With MACE-MPA-0+D3(BJ) (machine-learned potential), we obtain for BaVZnF6 in P312, no. 149 a lowest optical phonon at the zone centre (negative if imaginary) of 55.03 cm⁻¹.